First-principles data

## rhombohedral Zn<sub>2</sub>InN (space group R-3m)
HSE06 results
cell volume V (hexagonal axes): 185.3 Å³
number of atoms in the cell: 12

## NaBa8Ag7Te8F8 (space group I-4m2)
r2SCAN+rVV10 results
volume of the unit cell: 1588 Å³
number of atoms in the cell: 64

## orthorhombic Mg<sub>2</sub>PtPd<sub>3</sub> (space group Cmmm)
PBEsol results
cell volume V (Z = 2): 182.2 Å³
volume per atom: 15.18 Å³

## tetragonal BeZn<sub>3</sub>Te<sub>4</sub> (space group I-42m)
r2SCAN results
volume of the conventional unit cell: 431.4 Å³
number of atoms in the cell: 16
volume per atom: 26.96 Å³

## triclinic C<sub>26</sub>H<sub>26</sub>Br<sub>2</sub>N<sub>2</sub>Te<sub>3</sub> (space group P-1)
HSE06+D3(BJ) results
unit cell volume (Z = 2): 1327 Å³

## orthorhombic MoAg (space group Cmmm)
PET-OMat-S (machine-learned potential) results
cell volume: 65.72 Å³
number of formula units Z: 2

## tetragonal NdScSi (space group I4/mmm)
r2SCAN+rVV10 results
unit-cell volume: 291.0 Å³
number of atoms in the cell: 12

## tetragonal SrEuSe<sub>2</sub> (space group I4<sub>1</sub>/amd)
r2SCAN results
unit-cell volume (16 atoms): 479.0 Å³

## KMnBr3 (space group Pnma)
r2SCAN+U+rVV10 results
volume of the unit cell: 571.0 Å³
number of formula units Z: 4

## rhombohedral YAuO<sub>2</sub> (space group R-3m)
HSE06 results
unit cell volume (hexagonal axes): 197.5 Å³
number of atoms in the cell: 12

## monoclinic Ba<sub>6</sub>Ag<sub>2</sub>S (space group P2<sub>1</sub>/c)
r2SCAN results
unit-cell volume (18 atoms): 825.8 Å³

## ullmannite-type IrSbSe (space group P2<sub>1</sub>3)
r2SCAN results
volume of the unit cell: 241.7 Å³
number of atoms in the cell: 12
volume per atom: 20.14 Å³

## orthorhombic LaFe<sub>2</sub>C<sub>2</sub> (space group Fddd)
r2SCAN results
conventional cell volume (40 atoms): 475.5 Å³

## orthorhombic ordered Hf<sub>0.5</sub>Ti<sub>0.5</sub>Ir (space group Imma)
HSE06 results
cell volume V (16 atoms): 257.0 Å³
volume per atom: 16.06 Å³

## monoclinic Rh<sub>2</sub>AsBi (space group P2<sub>1</sub>/c)
PET-OMat-S (machine-learned potential) results
unit cell volume: 302.4 Å³
number of formula units Z: 4
volume per atom: 18.90 Å³

## orthorhombic ordered Ge<sub>0.375</sub>Si<sub>0.625</sub> (space group Fmm2)
GFN1-xTB (tight binding) results
conventional cell volume (32 atoms): 730.1 Å³

## Y3GeSe2 (space group Immm)
r2SCAN results
cell volume V (12 atoms): 295.4 Å³

## BaSr2SbN (space group P4/mmm)
r2SCAN+rVV10 results
unit cell volume: 147.2 Å³
number of atoms in the cell: 5

## monoclinic MnFeSiN<sub>3</sub> (space group Cc)
r2SCAN results
cell volume V: 256.6 Å³
number of atoms in the cell: 24

## orthorhombic SnGeSiCO<sub>8</sub> (space group Imm2)
SevenNet-l3i5 (machine-learned potential) results
unit cell volume (Z = 2): 308.4 Å³
volume per atom: 12.85 Å³

## siderite (FeCO3) (space group R-3c)
vdW-DF-cx results
cell volume (hexagonal axes): 285.0 Å³
number of formula units Z: 6

## monoclinic Mg<sub>2</sub>Pb<sub>5</sub>S<sub>5</sub>Se<sub>2</sub> (space group Cm)
PBEsol results
volume of the unit cell (28 atoms): 674.6 Å³

## cubic SrBaHfVO<sub>6</sub> (space group F-43m)
r2SCAN results
conventional cell volume (Z = 4): 516.5 Å³
volume per atom: 12.91 Å³

## delafossite InCuO<sub>2</sub> (space group R-3m)
PET-OMAD-S (machine-learned potential) results
unit cell volume (hexagonal axes): 163.8 Å³
number of atoms in the cell: 12